First-principles data

Crystal, Space group, System, Functional, Result
FePd5, Cmmm, (100) surface, r²SCAN, specific surface energy 1.8 J m⁻²
TlScSe2, "R-3m, No. 166", "temperature: 900, bands: hse06, carriers: electrons, doping: 19", phonons at Γ and the response to a field (r2SCAN), total (electronic + ionic) dielectric constant passed to AMSET 27.6; effective polar-mode energy E_po 21 meV
BaPtGe3, "I4mm, No. 107", "point defect Ga(Ge) (5-fold site), 1-in-15 replacement", PET-OMat-S (machine-learned potential), substitution energy E_sub 0.0 eV
AgCuSn, "I4/mmm, No. 139", -, LDA, atomic volume 17 A^3/atom